Calculated properties

Formula & Space group & Theory & Total magnetic moment per atom [μB per atom] \\
\hline
monoclinic OSe$_{2}$VY & C2/m, no. 12 & r2SCAN meta-GGA & 0.4 \\
monoclinic LiO$_{8}$W$_{2}$Y & P2/c, no. 13 & r2SCAN meta-GGA & 0.0 \\